Calculated properties

| formula | space group | functional | phonon mean-free-path at a normalised accumulated thermal conductivity of 0.5 at 300 K (Peierls–Boltzmann equation, HSE06) [nm] | 4-phonon to total scattering rate ratio τ_4ph⁻¹/τ_tot⁻¹ for heat-carrying modes at 300 K (HSE06) [%] |
|---|---|---|---|---|
| GaSc2P | Cmcm | DFT-HSE06 | 24.5 | 9.2 |